Simulation summary

DFT-r2SCAN run on Ta3Nb4 [No. 139] finished: mean Bader charge (Ta) = -0.11 e, mean Bader charge (Nb) = 0.08 e
DFT-r2SCAN run on La2Ir4CuAs3 [No. 115] finished: interband ε2 (3 eV) = 14, interband ε2 (5 eV) = 9.4
DFT-r2SCAN run on ordered Ge0.5Si0.5OsS2 [No. 1] finished: formation energy = -0.3 eV per atom
r2SCAN+rVV10 and r2SCAN run on MgSb2F12 (magnesium hexafluoroantimonate) [No. 2] finished: electron Frohlich coupling = 3.61, electron polaron binding = 197 meV, electron polaron mass = 1.7 m_e, mean longitudinal polar phonon = 52 meV
DFT-r2SCAN run on Pd8Se [P-62m] finished: hydrostatic bulk modulus = 161 GPa
r2SCAN+rVV10 run on Ba2SnBiAs [No. 11] finished: field gradient Vzz (Sn) = -13.5 ×10²¹ V/m², field gradient's asymmetry (Sn) = 0.52, field gradient Vzz (Bi) = -61.2 ×10²¹ V/m², field gradient's asymmetry (Bi) = 0.54, quadrupole coupling size (Bi) = 624 MHz, highest NQR line (Bi) = 101 MHz
r2SCAN+U+rVV10 run on ZnIn2CrCl6 [No. 8] finished: distance to the next valence band of its spin = 0.51 eV
r2SCAN+rVV10 run on Ba4Bi5As2 [No. 10] finished: wavelength (dip in reflectance) = 390 nm, reflectance (dip in reflectance) = 38 %
DFT-r2SCAN run on PdGeTeO6 [P-31c] finished: Neel temperature = 113 K, mean field temperature = 154 K, Curie Weiss temperature = -152 K, magnon bandwidth = 43 meV, fastest magnon speed = 29 km/s, slowest magnon speed = 22 km/s
DFT-r2SCAN run on Sc3Mo2Si3 [No. 193] finished: field gradient Vzz (Sc) = -1.73 ×10²¹ V/m², field gradient's asymmetry (Sc) = 0.33, quadrupole coupling size (Sc) = 9.22 MHz, highest NQR line (Sc) = 1.95 MHz, field gradient Vzz (Mo) = -7.47 ×10²¹ V/m², field gradient's asymmetry (Mo) = 0.00
DFT-HSE06 run on Pb2CdO2ICl [No. 8] finished: calculated band gap = 3.0 eV
DFT-r2SCAN run on Mg3Te4O11 [No. 2] finished: energy above hull = 71 meV/atom, cohesive energy = 4.24 eV/atom, density = 4.94 g/cm³, formation energy with spin-orbit coupling = -1.706 eV/atom